DFT results

BaSr₂La₃N₃O₃ in Cm
functional: SOGGA11
remark: doubtful: it includes the strain energy of another functional's geometry
energy of mixing from BaLaNO and SrLaNO in the R3m structure: 1.183 meV/atom